sX-LDA gives Xe (space group P63/mmc) a unit-cell volume (2 atoms) of 104.3 Å³. r²SCAN gives tetragonal CsAuBr3 perovskite (space group No. 139) a volume of the unit cell (20 atoms) of 697.5 Å³. r2SCAN+rVV10 gives rhombohedral Li2AlB2 (space group No. 166) a unit cell volume (hexagonal axes) of 184.9 Å³ and a number of formula units Z of 3. GFN1-xTB (tight binding) gives monoclinic In6P4SbAs (space group No. 5) a unit cell volume (24 atoms) of 667.8 Å³. r²SCAN gives orthorhombic W2B (space group No. 63) a conventional cell volume (Z = 4) of 146.9 Å³. N12 predicts that cubic YRhSb (space group No. 216) has a volume of the unit cell of 268.1 Å³ and a number of formula units Z of 4. LDA predicts that Sr2Cd2SiGe (space group P4mm) has a volume of the conventional unit cell of 144.6 Å³ and a number of atoms in the cell of 6. HSE predicts that monoclinic Ca4H3F5 (space group No. 6) has a volume of the unit cell of 147.3 Å³, a number of atoms in the cell of 12 and a volume per atom of 12.28 Å³. r²SCAN predicts that FeCoPd4 (space group P4/mmm) has a unit cell volume (Z = 1) of 83.88 Å³. HSEsol predicts that monoclinic Cs2BeAs2 (space group No. 15) has a unit cell volume of 631.8 Å³ and a number of formula units Z of 4. GGA-PBEsol gives tetragonal Fe5PtNi4 (space group No. 123) a unit-cell volume of 113.9 Å³, a number of formula units Z of 1 and a volume per atom of 11.39 Å³. HSE gives orthorhombic K3SbS4 a cell volume V (Z = 4) of 967.4 Å³. PBE+D3(BJ) predicts that orthorhombic Ir2ClBr5 (space group No. 38) has a volume of the unit cell of 438.5 Å³ and a number of atoms in the cell of 16. PET-OMATPES (a learned potential that was trained on r2SCAN), at its own relaxed structure and not DFT's gives D8m V5Si3 a cell volume V of 410.6 Å³, a number of atoms in the cell of 32 and a volume per atom of 12.83 Å³. GGA-PBEsol gives RbKZrCl6 (space group I-4) a volume of the conventional unit cell of 514.0 Å³ and a number of atoms in the cell of 18. r2SCAN+rVV10 predicts that CdInAlGeN4 (space group Pc) has a unit-cell volume (Z = 2) of 205.3 Å³. r²SCAN predicts that orthorhombic HgCl2 (space group No. 62) has a unit-cell volume (12 atoms) of 337.8 Å³ and a volume per atom of 28.15 Å³. GGA-PBEsol predicts that tetragonal SrZnAsF (space group No. 129) has a volume of the unit cell (Z = 2) of 148.9 Å³. MACE-MPA-0 (machine-learned potential) gives rutile FeF2 (space group P42/mnm) a cell volume V (6 atoms) of 77.68 Å³ and a volume per atom of 12.95 Å³. r2SCAN+U predicts that Tl3TiF6 (space group Immm) has a unit-cell volume (Z = 2) of 392.0 Å³ and a volume per atom of 19.60 Å³. GGA-PBE predicts that hexagonal Pd4GeSi (space group No. 187) has a unit cell volume (6 atoms) of 89.31 Å³ and a volume per atom of 14.89 Å³. MACE-MPA-0 (machine-learned potential) gives MgY2SiN4 (space group I-42m) a unit cell volume of 232.2 Å³, a number of atoms in the cell of 16 and a volume per atom of 14.51 Å³. r²SCAN gives orthorhombic Zr3GaC (space group No. 63) a volume of the conventional unit cell (Z = 4) of 356.4 Å³. r²SCAN predicts that tetragonal Y6ThIr6 (space group No. 107) has a volume of the conventional unit cell of 562.4 Å³, a number of atoms in the cell of 26 and a volume per atom of 21.63 Å³. PBE+D3(BJ) gives HfSTe (space group P63mc) a conventional cell volume (6 atoms) of 150.7 Å³ and a volume per atom of 25.11 Å³. MACE-MPA-0 (machine-learned potential) gives orthorhombic TaWRuNi5 (space group No. 38) a volume of the conventional unit cell (Z = 2) of 201.2 Å³. r²SCAN predicts that TaHf3C4 (space group Pm-3m) has a cell volume of 96.61 Å³ and a number of atoms in the cell of 8. HSE06+D3 predicts that trigonal BeTe (space group No. 164) has a volume of the conventional unit cell (4 atoms) of 93.54 Å³. r²SCAN predicts that tetragonal LiBe2AlSe4 (space group No. 121) has a volume of the unit cell of 316.5 Å³ and a number of formula units Z of 2. PET-OMat-S+D3(BJ) (machine-learned potential) gives tetragonal GaPSe4 (space group No. 112) (remark: doubtful: it relaxed to a cell whose proportions differ from the given one's by over 8%) a unit cell volume (12 atoms) of 324.1 Å³. GGA-PBEsol gives NiAs-type NiBi (space group P63/mmc) a cell volume (4 atoms) of 75.48 Å³. PET-OMat-S (machine-learned potential) gives tetragonal Ga2AsN (space group No. 115) a conventional cell volume (4 atoms) of 68.54 Å³.